* NbCo3Ge2 (space group P6_3/mmc): MACE-MPA-0 (machine-learned potential) unit cell volume (12 atoms) 153.8 Å³, volume per atom 12.82 Å³
* Li2MgAg4Cd (space group C2/m): DFT-PBE unit cell volume 283.5 Å³, number of atoms in the cell 16
* La3Al (space group Pnma): DFT-r2SCAN unit cell volume (Z = 4) 508.5 Å³
* K2AcLaSe4 (space group P2/m): DFT-r2SCAN volume of the conventional unit cell (Z = 1) 268.6 Å³